DFT results

## tetragonal Rh<sub>5</sub>Zn in P4/mmm
DFT-r2SCAN results
R at λ = 450 nm: 73 %
R at λ = 550 nm: 77 %
R at λ = 633 nm: 78 %
R at λ = 650 nm: 78 %